DFT results

| compound | symmetry | method | result |
|---|---|---|---|
| CoGa₂Y | No. 62 | r²SCAN | yttrium 4d density of states at the Fermi energy per eV per yttrium atom 0.58; cobalt 3d density of states at the Fermi energy per eV per cobalt atom 0.85; gallium 4s density of states at the Fermi energy per eV per gallium atom 0.027; gallium 4p density of states at the Fermi energy per eV per gallium atom 0.26 |
| Au₂In₈Rh₃ | No. 65 | r²SCAN | rhodium 4d density of states at the Fermi energy per eV per rhodium atom 0.49; gold 5d density of states at the Fermi energy per eV per gold atom 0.092; indium 5s density of states at the Fermi energy per eV per indium atom 0.076; indium 5p density of states at the Fermi energy per eV per indium atom 0.27 |
| Co₂GaZn | No. 123 | r²SCAN | cobalt 3d density of states at the Fermi energy per eV per cobalt atom 0.86; zinc 3d density of states at the Fermi energy per eV per zinc atom 0.028; gallium 4s density of states at the Fermi energy per eV per gallium atom 0.009; gallium 4p density of states at the Fermi energy per eV per gallium atom 0.11 |
| Sr2Cu6P3 | P-62m | r²SCAN | strontium 4d density of states at the Fermi energy per eV per strontium atom 0.20; copper 3d density of states at the Fermi energy per eV per copper atom 0.080; phosphorus 3p density of states at the Fermi energy per eV per phosphorus atom 0.19 |
| Co₃Mn₄Rh | No. 139 | r²SCAN | manganese 3d density of states at the Fermi energy per eV per manganese atom 0.51; cobalt 3d density of states at the Fermi energy per eV per cobalt atom 0.58; rhodium 4d density of states at the Fermi energy per eV per rhodium atom 0.63 |
| BaNiZn2Ga | P4/mmm | r²SCAN | barium 5d density of states at the Fermi energy per eV per barium atom 1.28; nickel 3d density of states at the Fermi energy per eV per nickel atom 0.49; zinc 3d density of states at the Fermi energy per eV per zinc atom 0.010; gallium 4s density of states at the Fermi energy per eV per gallium atom 0.023; gallium 4p density of states at the Fermi energy per eV per gallium atom 0.44 |
| VPdAu | C2/c | r²SCAN | vanadium 3d density of states at the Fermi energy per eV per vanadium atom 1.00; palladium 4d density of states at the Fermi energy per eV per palladium atom 0.21; gold 5d density of states at the Fermi energy per eV per gold atom 0.13 |
| Cu₂MgPtSc₄ | No. 166 | r²SCAN | scandium 3d density of states at the Fermi energy per eV per scandium atom 0.86; platinum 5d density of states at the Fermi energy per eV per platinum atom 0.11; copper 3d density of states at the Fermi energy per eV per copper atom 0.098 |
| Sc3AgGa5 | P-62m | r²SCAN | scandium 3d density of states at the Fermi energy per eV per scandium atom 0.73; silver 4d density of states at the Fermi energy per eV per silver atom 0.12; gallium 4s density of states at the Fermi energy per eV per gallium atom 0.093; gallium 4p density of states at the Fermi energy per eV per gallium atom 0.21 |
| MgScTl₂ | No. 123 | r²SCAN | scandium 3d density of states at the Fermi energy per eV per scandium atom 0.72; thallium 6s density of states at the Fermi energy per eV per thallium atom 0.040; thallium 6p density of states at the Fermi energy per eV per thallium atom 0.22 |
| MoVW | No. 107 | r²SCAN | vanadium 3d density of states at the Fermi energy per eV per vanadium atom 0.40; tungsten 5d density of states at the Fermi energy per eV per tungsten atom 0.23; molybdenum 4d density of states at the Fermi energy per eV per molybdenum atom 0.23 |
| PtSc₃ | No. 63 | r²SCAN | scandium 3d density of states at the Fermi energy per eV per scandium atom 0.87; platinum 5d density of states at the Fermi energy per eV per platinum atom 0.12 |
| GePtTe₄ | No. 12 | r²SCAN+rVV10 | platinum 5d density of states at the Fermi energy per eV per platinum atom 0.21; germanium 4s density of states at the Fermi energy per eV per germanium atom 0.17; germanium 4p density of states at the Fermi energy per eV per germanium atom 0.10; tellurium 5s density of states at the Fermi energy per eV per tellurium atom 0.020; tellurium 5p density of states at the Fermi energy per eV per tellurium atom 0.36 |
| GdCuSi2 | Cmcm | r²SCAN | gadolinium 5d density of states at the Fermi energy per eV per gadolinium atom 0.28; gadolinium 4f density of states at the Fermi energy per eV per gadolinium atom 0.066; copper 3d density of states at the Fermi energy per eV per copper atom 0.059; silicon 3p density of states at the Fermi energy per eV per silicon atom 0.16 |
| TiV₄W₂ | No. 1 | r²SCAN | titanium 3d density of states at the Fermi energy per eV per titanium atom 1.12; vanadium 3d density of states at the Fermi energy per eV per vanadium atom 1.04; tungsten 5d density of states at the Fermi energy per eV per tungsten atom 0.44 |
| AuPdZn₄ | No. 12 | r²SCAN | palladium 4d density of states at the Fermi energy per eV per palladium atom 0.24; gold 5d density of states at the Fermi energy per eV per gold atom 0.10; zinc 3d density of states at the Fermi energy per eV per zinc atom 0.007 |
| MgRh₆Zn₅ | No. 71 | r²SCAN | rhodium 4d density of states at the Fermi energy per eV per rhodium atom 0.74; zinc 3d density of states at the Fermi energy per eV per zinc atom 0.025 |
| BiNb₆Te₈ | No. 147 | r²SCAN | bismuth 6s density of states at the Fermi energy per eV per bismuth atom 0.007; bismuth 6p density of states at the Fermi energy per eV per bismuth atom 1.19; niobium 4d density of states at the Fermi energy per eV per niobium atom 0.62; tellurium 5s density of states at the Fermi energy per eV per tellurium atom 0.016; tellurium 5p density of states at the Fermi energy per eV per tellurium atom 0.14 |
| NbRh₆Sc | No. 225 | r²SCAN | scandium 3d density of states at the Fermi energy per eV per scandium atom 0.17; niobium 4d density of states at the Fermi energy per eV per niobium atom 0.40; rhodium 4d density of states at the Fermi energy per eV per rhodium atom 0.59 |
| Pd2CuSn | Pmmn | r²SCAN | palladium 4d density of states at the Fermi energy per eV per palladium atom 0.31; copper 3d density of states at the Fermi energy per eV per copper atom 0.11; tin 5s density of states at the Fermi energy per eV per tin atom 0.075; tin 5p density of states at the Fermi energy per eV per tin atom 0.52 |
| IrMgNi | No. 74 | r²SCAN | nickel 3d density of states at the Fermi energy per eV per nickel atom 0.79; iridium 5d density of states at the Fermi energy per eV per iridium atom 0.98 |
| Al₃Au₄Cu | No. 139 | r²SCAN | copper 3d density of states at the Fermi energy per eV per copper atom 0.062; gold 5d density of states at the Fermi energy per eV per gold atom 0.060; aluminum 3p density of states at the Fermi energy per eV per aluminum atom 0.23 |
| AsLa₂O₂ | No. 139 | r²SCAN | lanthanum 5d density of states at the Fermi energy per eV per lanthanum atom 0.064; lanthanum 4f density of states at the Fermi energy per eV per lanthanum atom 0.020; arsenic 4s density of states at the Fermi energy per eV per arsenic atom 0.009; arsenic 4p density of states at the Fermi energy per eV per arsenic atom 0.82; oxygen 2p density of states at the Fermi energy per eV per oxygen atom 0.019 |
| N₄RuZr₆ | No. 63 | r²SCAN | zirconium 4d density of states at the Fermi energy per eV per zirconium atom 0.51; ruthenium 4d density of states at the Fermi energy per eV per ruthenium atom 0.47; nitrogen 2p density of states at the Fermi energy per eV per nitrogen atom 0.10 |
| Ca₂Ga₃Pd₄ | No. 64 | r²SCAN | calcium 3d density of states at the Fermi energy per eV per calcium atom 0.28; palladium 4d density of states at the Fermi energy per eV per palladium atom 0.19; gallium 4s density of states at the Fermi energy per eV per gallium atom 0.069; gallium 4p density of states at the Fermi energy per eV per gallium atom 0.47 |
| Al₁₂Nb | No. 204 | r²SCAN | niobium 4d density of states at the Fermi energy per eV per niobium atom 1.83; aluminum 3p density of states at the Fermi energy per eV per aluminum atom 0.34 |
| AlMg₄Sn₃Sr₂ | No. 115 | r²SCAN | strontium 4d density of states at the Fermi energy per eV per strontium atom 0.23; aluminum 3p density of states at the Fermi energy per eV per aluminum atom 0.41; tin 5s density of states at the Fermi energy per eV per tin atom 0.022; tin 5p density of states at the Fermi energy per eV per tin atom 0.47 |
| YbCu2 | Imma | r²SCAN | ytterbium 5d density of states at the Fermi energy per eV per ytterbium atom 0.46; ytterbium 4f density of states at the Fermi energy per eV per ytterbium atom 0.74; copper 3d density of states at the Fermi energy per eV per copper atom 0.058 |
| IrOsSc₂ | No. 225 | r²SCAN | scandium 3d density of states at the Fermi energy per eV per scandium atom 0.40; osmium 5d density of states at the Fermi energy per eV per osmium atom 0.32; iridium 5d density of states at the Fermi energy per eV per iridium atom 0.18 |
| Zr3AlB4 | Pmmm | r²SCAN | zirconium 4d density of states at the Fermi energy per eV per zirconium atom 0.47; aluminum 3p density of states at the Fermi energy per eV per aluminum atom 0.19; boron 2p density of states at the Fermi energy per eV per boron atom 0.084 |
| Bi₂HgSn₂ | No. 12 | r²SCAN+rVV10 | mercury 5d density of states at the Fermi energy per eV per mercury atom 0.026; tin 5s density of states at the Fermi energy per eV per tin atom 0.091; tin 5p density of states at the Fermi energy per eV per tin atom 0.38; bismuth 6s density of states at the Fermi energy per eV per bismuth atom 0.036; bismuth 6p density of states at the Fermi energy per eV per bismuth atom 0.57 |
| IrV | No. 65 | r²SCAN | vanadium 3d density of states at the Fermi energy per eV per vanadium atom 0.50; iridium 5d density of states at the Fermi energy per eV per iridium atom 0.14 |